Calculated properties

Calculations on orthorhombic Ba₂GaAs₂F (Ibam) with HSE06+D3 yield a magnetic moment per formula unit of 0.00 μB.
With r2SCAN meta-GGA, we obtain for luzonite Ga₃AlAs₄ a magnetic moment per formula unit of 0.00 μB.
Calculations on triclinic Ca₂MoN₃ (P-1) with r2SCAN+rVV10 yield a magnetic moment per formula unit of 0.00 μB.
With r2SCAN meta-GGA, we obtain for Pt3Ni2Cd (P4/mmm) (remark: another spin order may be lower) a magnetic moment per formula unit of 2.62 μB.
With r2SCAN meta-GGA, we obtain for orthorhombic Gd₂Cu₃ (Cmce) a magnetic moment per formula unit of 15.63 μB.
With r2SCAN+U, we obtain for orthorhombic SmMn₂O₅ (Pbam) (remark: 4f moments left out) a magnetic moment per formula unit of 0.00 μB.
With r2SCAN+U, we obtain for tetragonal Cu₂Au₂TiO₄ (P4₂/n) a magnetic moment per formula unit of 0.00 μB.
Calculations on trigonal Li₂PdH (P3m1) with r2SCAN meta-GGA yield a magnetic moment per formula unit of 0.00 μB.
Calculations on Co2Al2S5 (Pm) with r2SCAN+rVV10 yield a magnetic moment per formula unit of 0.00 μB.
With r2SCAN meta-GGA, we obtain for tetragonal La₃Mo₂N₆ (I4/mmm) a magnetic moment per formula unit of 0.00 μB.
With GGA-PBEsol, we obtain for tetragonal BaCoPtGe₂ (I-4m2) a magnetic moment per formula unit of 0.00 μB.
Calculations on orthorhombic Nb₂Os₄Si₃ (Ima2) with GGA-PBE yield a magnetic moment per formula unit of 0.00 μB.
Calculations on tetragonal Cs₃Cl₄ (I4/mmm) with GGA-PBE yield a magnetic moment per formula unit of 0.00 μB.
Calculations on GdCuIn (P-62m) with r2SCAN meta-GGA yield a magnetic moment per formula unit of 7.40 μB.
With r2SCAN meta-GGA, we obtain for HfMoZrNbO8 (P2) (remark: another spin order may be lower) a magnetic moment per formula unit of 3.00 μB.
With DFT-LDA, we obtain for rhombohedral CsRhF₆ (R-3) (remark: other calculations of this phase find no net moment) a magnetic moment per formula unit of 2.0 μB.
With r2SCAN meta-GGA, we obtain for rhombohedral InNbO₃ (R-3) a magnetic moment per formula unit of 0.00 μB.
With r2SCANh, we obtain for monoclinic KLaAlF₇ (P2₁) a magnetic moment per formula unit of 0.00 μB.
Calculations on TiMnIrPt (Pmmm) with PBEsol+SOC (remark: another spin order may be lower) yield a magnetic moment per formula unit of 2.44 μB.
With GGA-PBE, we obtain for Heusler TiCo₂Mn a magnetic moment per formula unit of 4.94 μB.
Calculations on tetragonal CsBrF (I4/mmm) with r2SCAN meta-GGA yield a magnetic moment per formula unit of 0.00 μB.
Calculations on L21 Ni₂MnGa with r2SCAN meta-GGA yield a magnetic moment per formula unit of 4.74 μB.
With r2SCAN+D4, we obtain for skutterudite CeFe₄P₁₂ a magnetic moment per formula unit of 0.00 μB.
Calculations on hexagonal Li₃SCl (P6₃mc) with r2SCAN meta-GGA yield a magnetic moment per formula unit of 0.00 μB.
Calculations on orthorhombic Cs₂SnP₂ (Ibam) with r2SCAN meta-GGA yield a magnetic moment per formula unit of 0.00 μB.
With LDA+U, we obtain for tetragonal CsRbMnHgF₆ (P4/nmm) (remark: another spin order may be lower) a magnetic moment per formula unit of 3.0 μB.
With r2SCAN meta-GGA, we obtain for orthorhombic Os₃O₅(OH) (Pmn2₁) a magnetic moment per formula unit of 0.00 μB.
With r2SCAN meta-GGA, we obtain for trigonal Zr₃CrAl₂C₂ (P3m1) a magnetic moment per formula unit of 0.00 μB.
Calculations on cubic GdPtBi (F-43m) with r2SCAN meta-GGA yield a magnetic moment per formula unit of 0.00 μB.
Calculations on Ta2Si (I4/mcm) with r2SCAN meta-GGA yield a magnetic moment per formula unit of 0.00 μB.
Calculations on cubic WRu₂Zn (Fm-3m) with HSE06 hybrid DFT yield a magnetic moment per formula unit of 0.00 μB.
With r2SCAN meta-GGA, we obtain for Zr2Ge3 (C2221) a magnetic moment per formula unit of 0.00 μB.